MgPdGa (P-6m2) / PET-OMat-S (machine-learned potential) / unit cell volume: 50.41 Å³ / number of formula units Z: 1
Cd2AuSn (F-43m, cubic) / PBEsol / unit cell volume (Z = 4): 342.1 Å³
rock salt ScO / r²SCAN / unit cell volume (8 atoms): 87.76 Å³
KBaSeBr (P4/mmm, tetragonal) / PBEsol / unit cell volume: 139.5 Å³ / number of formula units Z: 1